DFT results

Within DFT (PBEsol), O6SnSr2Ti [#87] is found to have a cell volume V (20 atoms) of 250.4 Å³.

Within PET-MAD-S 1.6+D3(BJ) (machine-learned potential), N8Si5Zr [#166] is found to have a cell volume V (hexagonal axes, Z = 3) of 384.1 Å³.

Rh3Se4 [#2] was studied in DFT (r2SCAN), where its cell volume V equals 129.6 Å³ and its number of formula units Z equals 1.

Ag2Cl3Cs [#63] was studied in DFT (PBEsol), where its cell volume V (24 atoms) equals 703.8 Å³.

Ba2CrF2O4 [#5] was studied in r2SCAN+rVV10, where its cell volume V equals 321.7 Å³ and its number of formula units Z equals 2.

In4AlP3Sb2 [Cm] was studied in DFT (PBEsol), where its cell volume V (20 atoms) equals 550.7 Å³.

Within DFT (r2SCAN), V2W4C3N3 [P3m1] is found to have a cell volume V of 118.3 Å³ and a number of formula units Z of 1.

lithium zirconium nitride (Li2ZrN2) [#164] was studied in r2SCAN+rVV10, where its cell volume V (Z = 1) equals 50.20 Å³.